When the (110) surface of SrInF5 (C2/c) (ending in F over F and F, from the bulk band edges) is calculated with r2SCAN, the surface electron affinity is 5.53 eV.